We ran r2SCAN+D3(BJ) on triclinic Bi₃SbP₄S₄ (P1) and found that its unit cell volume (12 atoms) is 318.0 Å³ and its volume per atom is 26.50 Å³.
We ran r²SCAN on hexagonal TaGe (tantalum germanide) (P6₃/mmc) and found that its unit cell volume is 87.17 Å³ and its number of formula units Z is 2.